- ReNbTa2Se8 [Pmm2, No. 25]: r2SCAN+rVV10 unit cell volume (12 atoms) 260.7 Å³, volume per atom 21.72 Å³